| Formula | Symmetry | Case | Method | Remark | E_surf [J/m2] |
|---|---|---|---|---|---|
| Hf5Ru4Co | P4/mmm | (110) surface, 9.1 Å film | DFT (r2SCAN) | - | 2.35 |
| Mn2FeGa3 | Cmce | (010) surface | DFT (r2SCAN) | - | 1.43 |
| Sc₃SiSb | P4/nmm | (0 0 1) surface | DFT (r2SCAN) | - | 0.47 |
| ScMgAu₂Zn₂ | P-3m1 | (0001) surface, outermost layer half a layer of Mg, subsurface AuZn | DFT (r2SCAN) | - | 1.00 |
| Ni₇IrAs₇TeSe₈ | P1 | (0 1 1) surface, spin-unpolarized | DFT (r2SCAN) | - | 0.50 |
| Ti₇CuAl₄ | Pm | (0 1 1) surface | DFT (r2SCAN) | - | 1.99 |
| CsSrBiBr₆ | P312 | (11-20) surface, t_film = 15.3 Å | DFT-PBEsol | - | 0.14 |
| Cd₂Te₃O₈ | C2/c | (1 1 1) surface | DFT (r2SCAN) | - | 0.38 |
| TaVC | P3m1 | (0001) surface | r2SCAN+rVV10 | - | 3.18 |
| Zr₂AuGe₂ | P4/mbm | (1 0 0) surface, t_film = 10.2 Å | hybrid DFT (HSE06) | doubtful: it includes the strain energy of another functional's geometry | 1.70 |
| WMo2Ru3 | P-6m2 | (11-20) surface, 6.9 Å film | DFT (r2SCAN) | - | 2.88 |
| Mg₄NiCu₂ | R-3m | (0001) surface, t_film = 14.0 Å | DFT (r2SCAN) | - | 0.88 |